Simulation summary

| formula | symmetry | system | functional | result |
|---|---|---|---|---|
| CsCaBr₂Cl | Imma | - | GGA-PBE | crystallographic density D_x 3.38 g/cm³; energy relative to the most stable decomposition products -1 meV/atom; E_coh 3.47 eV per atom |
| LuPaO4 | R-3m | - | r²SCAN | average volume per atom 13 A^3/atom |
| RuCu | P-6m2 | - | WC | average DOS within approximately ±0.2 eV of the Fermi level 1.222 states/eV per atom; average v_F 3.721 10⁵ m/s; orientationally averaged unscreened plasma frequency 7.336 eV; bare in-plane plasma frequency ω_p,ab 7.952 eV; intraband plasma frequency ω_p (E ∥ c) 5.913 eV; orientationally averaged ρλ figure of merit 4.600 10⁻¹⁶ Ω m² |
| 1100 °C-grown MoS₂ + 15% MoSe₂ alloy (anion share 0.8, Nb dopant at 10^20.52 atoms/cm³) | - | - | VASP (PBEsol with hybrid band edges) | log₁₀ of the valence-band hole concentration in cm⁻³ 20.52; E_A − E_V 0.173 eV; dopant supersaturation -0.00809 eV |
| Ba₂TeSe | P4/mmm | - | GGA-PBEsol | arithmetic mean of the Voigt and Reuss shear moduli 19.98 GPa; E_Hill 50.48 GPa; Γ-point frequency of the computational cell's topmost phonon branch 123.6 cm⁻¹; E_mix (ref. BaSe and BaTe, both Fm-3m) 35.43 meV/atom; Hill-averaged Poisson ratio 0.263; longitudinal sound velocity v_l (polycrystalline) 3.469 km s⁻¹ |
| TiNbC | P3m1 | - | r²SCAN | maximum local moment m_max 0.19 μB; saturation magnetization 0.19 T; unsigned degree of spin polarisation at E_F 43 %; lowest energy among non-FM spin configurations, referenced to FM 9 meV per magnetic atom |
| MgCr2S4 | Fd-3m | transition: Curie | r2SCAN fit to orders, Monte Carlo | Curie point from a fit to magnetic orderings 100 K |
| Ac₂CoMnO₆ | C2/m | transition: Curie | r2SCAN+U fit to orders, mean field | mean-field Curie temperature from energy mapping 497 K |
| Fe₃InN | Pm-3m | - | r²SCAN | maximum local moment m_max 2.29 μB; saturation magnetization 0.00 T; unsigned degree of spin polarisation at E_F 0.0 %; lowest energy among non-FM spin configurations, referenced to FM -14 meV per magnetic atom |
| Tl₃AsTe₃ | R3m | - | r2SCAN+rVV10 | magnetization M 0.0 μ_B/atom |
| CuNbS₂ | R3m | - | GGA-PBEsol | average volume per atom 16 A^3/atom |
| Sr₃La | Pm-3m | - | GGA-PBEsol | ΔE_f 0.2 eV per atom |
| Sc₂ZrS₄ | Cmmm | - | r²SCAN | magnetization M 0.0 μ_B/atom |
| As₂O₅ | I2₁3 | - | r2SCAN+U | magnetization M 0.0 μ_B/atom |
| ZrTiSi₂ | P2₁/m | Al_Si center (next to 2 Si, 3 Ti and 4 Zr), 6.25% Al | DFT-LDA | average DOS within approximately ±0.4 eV of the Fermi level 0.398 states/eV per atom |
| Re3SbS3 | R-3 | - | r²SCAN | magnetization M 0.0 μ_B/atom |